Compound & Symmetry & Functional & Result \\
\hline
Ca2TiSn2O8 & C2/m & r2SCAN shifted to the HSE06 gap & refractive index at long wavelengths 1.92; electronic permittivity 3.69; refractive index at 589 nm 1.96; birefringence at long wavelengths 0.091; birefringence at 589 nm 0.106; Abbe number 30 \\
Cs2LaCeSe4 & P-3m1 & r2SCAN+rVV10 shifted to the HSE06 gap & refractive index at long wavelengths 2.07; electronic permittivity 4.28; refractive index at 589 nm 2.13; birefringence at long wavelengths 0.066; birefringence at 589 nm 0.077; Abbe number 23 \\
sodium tellurate dihydrate (Na2H4TeO6) & C2/c & r2SCAN+rVV10 shifted to the HSE06 gap & refractive index at long wavelengths 1.63; electronic permittivity 2.65; refractive index at 589 nm 1.65; birefringence at long wavelengths 0.035; birefringence at 589 nm 0.035; Abbe number 52 \\
vanadium ferrite (Fe2VO4) & C2/m & r2SCAN+U shifted to the HSE06 gap & refractive index at long wavelengths 2.32; electronic permittivity 5.37; refractive index at 589 nm 2.58; birefringence at long wavelengths 0.090; birefringence at 589 nm 0.174; onset of direct absorption at 1 per μm 2.35 eV \\